First-principles data

Calculations on C8H6CuN3 in P21/c with r²SCAN+rVV10 yield a main component Vzz of the EFG tensor at Cu of 16.0 ×10²¹ V/m², an EFG asymmetry (Cu) of 0.35, an absolute value of the nuclear quadrupole coupling constant of copper of 85.4 MHz and a Cu NQR frequency ν_NQR (highest line) of 43.6 MHz.

Calculations on Na3MnSc3Se8 in R-3m with DFT-r2SCAN yield a main component Vzz of the EFG tensor at Na of -0.38 ×10²¹ V/m², an EFG asymmetry (Na) of 0.33, an absolute value of the nuclear quadrupole coupling constant of sodium of 0.950 MHz, a Na NQR frequency ν_NQR (highest line) of 0.483 MHz, a main component Vzz of the EFG tensor at Mn of -0.57 ×10²¹ V/m² and an EFG asymmetry (Mn) of 0.02.

Calculations on orthorhombic SnAuPdRh in Pmmm, #47 with DFT-r2SCAN yield a main component Vzz of the EFG tensor at Sn of 8.75 ×10²¹ V/m² and an EFG asymmetry (Sn) of 0.36.

Calculations on rhombohedral SnHfS2 in R-3m, #166 with DFT-r2SCAN yield a main component Vzz of the EFG tensor at S of 4.05 ×10²¹ V/m², an EFG asymmetry (S) of 0.00, an absolute value of the nuclear quadrupole coupling constant of sulfur of 6.79 MHz and a S NQR frequency ν_NQR (highest line) of 3.40 MHz.

With DFT-r2SCAN, we obtain for monoclinic Y4AsPSe2 in P2/m, #10 a main component Vzz of the EFG tensor at As of 0.96 ×10²¹ V/m², an EFG asymmetry (As) of 0.43, an absolute value of the nuclear quadrupole coupling constant of arsenic of 7.25 MHz, an As NQR frequency ν_NQR (highest line) of 3.73 MHz, a main component Vzz of the EFG tensor at P of 0.49 ×10²¹ V/m² and an EFG asymmetry (P) of 0.17.

With DFT-r2SCAN, we obtain for monoclinic Al2Ca6O in C2/m, #12 a main component Vzz of the EFG tensor at Al of 1.80 ×10²¹ V/m², an EFG asymmetry (Al) of 0.08, an absolute value of the nuclear quadrupole coupling constant of aluminum of 6.37 MHz, an Al NQR frequency ν_NQR (highest line) of 1.91 MHz, a main component Vzz of the EFG tensor at O of -0.88 ×10²¹ V/m² and an EFG asymmetry (O) of 0.14.

With r²SCAN+rVV10, we obtain for orthorhombic Ca2SiTe4 in Pnma, #62 a main component Vzz of the EFG tensor at Si of 0.25 ×10²¹ V/m² and an EFG asymmetry (Si) of 0.67.

With r²SCAN+U, we obtain for CuMg14CoO16 in Pmmm a main component Vzz of the EFG tensor at Cu of -18.7 ×10²¹ V/m², an EFG asymmetry (Cu) of 0.89, an absolute value of the nuclear quadrupole coupling constant of copper of 99.5 MHz, a Cu NQR frequency ν_NQR (highest line) of 55.9 MHz, a main component Vzz of the EFG tensor at Co of 10.2 ×10²¹ V/m² and an EFG asymmetry (Co) of 0.39.

With r²SCAN+rVV10, we obtain for orthorhombic PuMgRbSe3 in Cmcm, #63 a main component Vzz of the EFG tensor at Rb of 0.48 ×10²¹ V/m², an EFG asymmetry (Rb) of 0.82, an absolute value of the nuclear quadrupole coupling constant of rubidium of 1.54 MHz, a Rb NQR frequency ν_NQR (highest line) of 0.854 MHz, a main component Vzz of the EFG tensor at Mg of -1.24 ×10²¹ V/m² and an EFG asymmetry (Mg) of 0.25.

With DFT-r2SCAN, we obtain for Ca11InP9 in Iba2 a main component Vzz of the EFG tensor at In of -5.90 ×10²¹ V/m², an EFG asymmetry (In) of 0.30, an absolute value of the nuclear quadrupole coupling constant of indium of 110 MHz and an In NQR frequency ν_NQR (highest line) of 18.2 MHz.

With r²SCAN+U, we obtain for Ag3MnCl2F6 in C2/m a main component Vzz of the EFG tensor at Mn of -1.81 ×10²¹ V/m², an EFG asymmetry (Mn) of 0.43, an absolute value of the nuclear quadrupole coupling constant of manganese of 14.4 MHz, a Mn NQR frequency ν_NQR (highest line) of 4.19 MHz, a main component Vzz of the EFG tensor at Cl of 14.3 ×10²¹ V/m² and an EFG asymmetry (Cl) of 0.33.

With r²SCAN+rVV10, we obtain for monoclinic GaRb5Br6 in C2/m, #12 a main component Vzz of the EFG tensor at Ga of -0.09 ×10²¹ V/m², an EFG asymmetry (Ga) of 0.25, an absolute value of the nuclear quadrupole coupling constant of gallium of 0.373 MHz and a Ga NQR frequency ν_NQR (highest line) of 0.189 MHz.

With DFT-r2SCAN, we obtain for tetragonal Cr2Sr2OSe2F2 in I4/mmm, #139 a main component Vzz of the EFG tensor at Sr of 1.89 ×10²¹ V/m², an EFG asymmetry (Sr) of 0.00, an absolute value of the nuclear quadrupole coupling constant of strontium of 14.0 MHz, a Sr NQR frequency ν_NQR (highest line) of 2.33 MHz, a main component Vzz of the EFG tensor at Cr of 4.83 ×10²¹ V/m² and an EFG asymmetry (Cr) of 0.29.

Calculations on tetragonal K2TeI2Cl4 in I4/m, #87 with r²SCAN+rVV10 yield a main component Vzz of the EFG tensor at I of 54.8 ×10²¹ V/m², an EFG asymmetry (I) of 0.00, an absolute value of the nuclear quadrupole coupling constant of iodine of 911 MHz, an I NQR frequency ν_NQR (highest line) of 273 MHz, a main component Vzz of the EFG tensor at Cl of 16.6 ×10²¹ V/m² and an EFG asymmetry (Cl) of 0.08.

Calculations on EuUBr6 in C2/c with r²SCAN+rVV10 yield a main component Vzz of the EFG tensor at Eu of 4.66 ×10²¹ V/m², an EFG asymmetry (Eu) of 0.21, an absolute value of the nuclear quadrupole coupling constant of europium of 102 MHz and a Eu NQR frequency ν_NQR (highest line) of 30.3 MHz.

With DFT-r2SCAN, we obtain for orthorhombic InZn2Hf2 in Cmmm, #65 a main component Vzz of the EFG tensor at Hf of -20.5 ×10²¹ V/m², an EFG asymmetry (Hf) of 0.35, an absolute value of the nuclear quadrupole coupling constant of hafnium of 1669 MHz, a Hf NQR frequency ν_NQR (highest line) of 353 MHz, a main component Vzz of the EFG tensor at Zn of -2.77 ×10²¹ V/m² and an EFG asymmetry (Zn) of 0.91.